First-principles data

Task: estimate the PBE result for cubic O2Zr.
Answer: conventional cell volume (Z = 4) 132.8 Å³

Task: estimate the r²SCAN result for Fe14IrRh (space group P4/mmm).
Answer: conventional cell volume (16 atoms) 194.9 Å³ and volume per atom 12.18 Å³

Task: estimate the r2SCAN+D3(BJ) result for wurtzite SeZn.
Answer: conventional cell volume 88.99 Å³ and number of formula units Z 2

Task: estimate the r2SCAN+rVV10 result for Be2CdHgS4 (space group I-42m).
Answer: conventional cell volume 306.7 Å³, number of formula units Z 2 and volume per atom 19.17 Å³

Q: What does r2SCAN+rVV10 give for MgO2Zn (space group R-3m)?
A: The conventional cell volume (hexagonal axes) is 113.2 Å³ and the number of formula units Z is 3.

Task: estimate the r2SCAN+D3(BJ) result for ordered InP0.5As0.5 (space group P-4m2).
Answer: conventional cell volume 106.6 Å³ and number of atoms in the cell 4

Task: estimate the r²SCAN result for Ge2Si (space group I4/mmm) (remark: doubtful: it relaxed to a cell whose proportions differ from the given one's by over 8%).
Answer: conventional cell volume (6 atoms) 114.5 Å³ and volume per atom 19.08 Å³

Task: estimate the r²SCAN result for Pb3S7SiSn (space group P6_3).
Answer: conventional cell volume 597.1 Å³, number of atoms in the cell 24 and volume per atom 24.88 Å³

Q: What does r²SCAN give for Co2FeMn (space group P4/mmm)?
A: The conventional cell volume (4 atoms) is 45.92 Å³.

Task: estimate the PBEsol result for AsGaIn2P2 (space group Cm).
Answer: conventional cell volume 266.3 Å³, number of atoms in the cell 12 and volume per atom 22.19 Å³

Q: What does r2SCAN-L give for AuCoRu2 (space group P4/mmm) (remark: doubtful)?
A: The conventional cell volume (Z = 1) is 56.23 Å³.

Q: What does HSE06+D3 give for AlBrSe2Tl2 (space group I-4m2)?
A: The conventional cell volume is 318.4 Å³ and the number of atoms in the cell is 12.

Q: What does PBEsol give for CaF2HfO2 (space group R3m)?
A: The conventional cell volume (hexagonal axes) is 217.1 Å³ and the number of formula units Z is 3.

Q: What does PBEsol give for C8Si5Zr3 (space group P3m1)?
A: The conventional cell volume is 199.2 Å³, the number of formula units Z is 1 and the volume per atom is 12.45 Å³.

Task: estimate the PBEsol result for ordered MnTe0.5Se0.5 (space group R-3m).
Answer: conventional cell volume (hexagonal axes, 12 atoms) 244.6 Å³

Task: estimate the vdW-DF3-opt1 result for Cd3MgS2Se2 (space group R3m).
Answer: conventional cell volume (hexagonal axes) 498.5 Å³ and number of formula units Z 3

Q: What does r²SCAN give for NiPt3W2 (space group Pmm2)?
A: The conventional cell volume (Z = 1) is 87.00 Å³.

Task: estimate the rev-vdW-DF2 result for SnGeSSe (space group P21/m).
Answer: conventional cell volume 193.5 Å³ and number of formula units Z 2

Task: estimate the r²SCAN result for IrRu4Ti3 (space group R-3m).
Answer: conventional cell volume (hexagonal axes) 343.8 Å³ and number of atoms in the cell 24

Task: estimate the PET-OMat-S (machine-learned potential) result for GePtRh (space group F-43m).
Answer: conventional cell volume 195.6 Å³ and number of atoms in the cell 12

Task: estimate the HISS result for CTaTi (space group Cm).
Answer: conventional cell volume (Z = 6) 236.9 Å³ and volume per atom 13.16 Å³

Q: What does PBEsol give for Ag2Al2Ga4Mg3 (space group P-3m1)?
A: The conventional cell volume is 204.2 Å³, the number of atoms in the cell is 11 and the volume per atom is 18.56 Å³.

Task: estimate the HSE06+D3 result for Br3Cs (space group P6_3/mmc).
Answer: conventional cell volume (8 atoms) 268.8 Å³ and volume per atom 33.60 Å³

Task: estimate the rev-vdW-DF2 result for NbPtSe3Te (space group Cm).
Answer: conventional cell volume 278.7 Å³ and number of atoms in the cell 12